{"compound": "Ag₂RbBr₄", "space_group": "P4₂/mmc", "method": "r²SCAN+rVV10", "reflectance (λ = 450 nm) [%]": 5, "reflectance (λ = 550 nm) [%]": 5, "reflectance (λ = 633 nm) [%]": 29, "reflectance (λ = 650 nm) [%]": 27}
{"compound": "Ba2SrIn2", "space_group": "C2/m", "method": "DFT (r2SCAN)", "reflectance (λ = 450 nm) [%]": 43, "reflectance (λ = 550 nm) [%]": 47, "reflectance (λ = 633 nm) [%]": 50, "reflectance (λ = 650 nm) [%]": 50}
{"compound": "PdAgF₅", "space_group": "Immm", "method": "DFT (r2SCAN)", "reflectance (λ = 450 nm) [%]": 38, "reflectance (λ = 550 nm) [%]": 37, "reflectance (λ = 633 nm) [%]": 33, "reflectance (λ = 650 nm) [%]": 32}
{"compound": "Al₁₃Zn₃", "space_group": "Amm2", "method": "DFT (r2SCAN)", "reflectance (λ = 450 nm) [%]": 89, "reflectance (λ = 550 nm) [%]": 87, "reflectance (λ = 633 nm) [%]": 85, "reflectance (λ = 650 nm) [%]": 84}
{"compound": "Al₃ZnLa", "space_group": "I4mm", "method": "DFT (r2SCAN)", "reflectance (λ = 450 nm) [%]": 59, "reflectance (λ = 550 nm) [%]": 59, "reflectance (λ = 633 nm) [%]": 58, "reflectance (λ = 650 nm) [%]": 58}
{"compound": "BiGe₂Te₄", "space_group": "Cmcm", "method": "r²SCAN+rVV10", "reflectance (λ = 450 nm) [%]": 65, "reflectance (λ = 550 nm) [%]": 66, "reflectance (λ = 633 nm) [%]": 66, "reflectance (λ = 650 nm) [%]": 66}
{"compound": "PdNiLaSbAs", "space_group": "P4/nmm", "method": "DFT (r2SCAN)", "reflectance (λ = 450 nm) [%]": 44, "reflectance (λ = 550 nm) [%]": 45, "reflectance (λ = 633 nm) [%]": 46, "reflectance (λ = 650 nm) [%]": 47}
{"compound": "Ba2Pt6ZnAs", "space_group": "C2/m", "method": "DFT (r2SCAN)", "reflectance (λ = 450 nm) [%]": 51, "reflectance (λ = 550 nm) [%]": 51, "reflectance (λ = 633 nm) [%]": 50, "reflectance (λ = 650 nm) [%]": 49}
{"compound": "CuRu₅Y₆", "space_group": "Cmmm", "method": "DFT (r2SCAN)", "reflectance (λ = 450 nm) [%]": 40, "reflectance (λ = 550 nm) [%]": 47, "reflectance (λ = 633 nm) [%]": 52, "reflectance (λ = 650 nm) [%]": 53}
{"compound": "Ga₂CrMo₃C₂", "space_group": "P3m1", "method": "DFT (r2SCAN)", "reflectance (λ = 450 nm) [%]": 46, "reflectance (λ = 550 nm) [%]": 48, "reflectance (λ = 633 nm) [%]": 51, "reflectance (λ = 650 nm) [%]": 52}
{"compound": "In₃Pt₂Mg₄", "space_group": "C2/m", "method": "DFT (r2SCAN)", "reflectance (λ = 450 nm) [%]": 61, "reflectance (λ = 550 nm) [%]": 64, "reflectance (λ = 633 nm) [%]": 67, "reflectance (λ = 650 nm) [%]": 68}
{"compound": "Al₂AuPd₂", "space_group": "P4/mbm", "method": "DFT (r2SCAN)", "reflectance (λ = 450 nm) [%]": 50, "reflectance (λ = 550 nm) [%]": 42, "reflectance (λ = 633 nm) [%]": 50, "reflectance (λ = 650 nm) [%]": 52}